First-principles data

chopinite Mg3(PO4)2, n-type carriers by HSE06 + SOC => Seebeck coefficient at 600 K (doping 1e+18 per cm³) -486 μV/K, Seebeck coefficient at 600 K (doping 1e+19 per cm³) -290 μV/K, Seebeck coefficient at 600 K (doping 1e+20 per cm³) -119 μV/K
Ca4PdIn (C2/c), (110) surface, 14.5 Å film by hybrid DFT (HSE06) => work function 3.29 eV